Calculations on CdMnSSe in R3m with DFT (PBEsol) (remark: not the ground state) yield a unit cell volume (hexagonal axes, Z = 3) of 232.8 Å³ and a volume per atom of 19.40 Å³. With r2SCAN meta-GGA, we obtain for CaNi4P2 in P42/mnm a unit cell volume of 178.1 Å³ and a number of atoms in the cell of 14. With HSE06+D3, we obtain for CdYCsSe<sub>3</sub> in No. 63 a unit cell volume of 713.3 Å³ and a number of formula units Z of 4. With r2SCAN+D3(BJ)+SOC, we obtain for AlBrI<sub>2</sub> in No. 2 a unit cell volume (Z = 2) of 315.6 Å³. Calculations on Zr<sub>2</sub>KN<sub>3</sub> in No. 164 with r2SCAN meta-GGA yield a unit cell volume (Z = 1) of 85.44 Å³ and a volume per atom of 14.24 Å³. With r2SCAN+U, we obtain for Re<sub>3</sub>MnLiO<sub>12</sub> in No. 1 a unit cell volume (Z = 1) of 329.6 Å³. Calculations on Hg<sub>4</sub>ZnSe<sub>2</sub>Te<sub>3</sub> in No. 119 with DFT (PBEsol) yield a unit cell volume (20 atoms) of 617.3 Å³. With r2SCAN meta-GGA, we obtain for V<sub>4</sub>Si<sub>3</sub>Ge in No. 146 a unit cell volume (hexagonal axes) of 320.5 Å³, a number of formula units Z of 3 and a volume per atom of 13.35 Å³. With r2SCAN meta-GGA, we obtain for SnIn<sub>2</sub>ZnP<sub>4</sub> in No. 82 a unit cell volume of 386.1 Å³ and a number of formula units Z of 2. With PET-MAD-S 1.6+D3(BJ) (machine-learned potential), we obtain for Be2F3I in Cm a unit cell volume of 226.2 Å³ and a number of atoms in the cell of 12. With PET-MAD-S 1.6+D3(BJ) (machine-learned potential), we obtain for PbBrI in No. 62 a unit cell volume (12 atoms) of 407.9 Å³. With SCAN+rVV10, we obtain for K<sub>2</sub>TeO<sub>4</sub> in No. 139 a unit cell volume (14 atoms) of 205.4 Å³.